| Compound | Space group | Case | Functional | Remark | Energy relative to the ferromagnetic start [meV per Ni atom] |
|---|---|---|---|---|---|
| Sc4NiIn3 | P4/mmm | no spin | DFT (LDA) | doubtful: it includes the strain energy of another functional's geometry | -6.63 |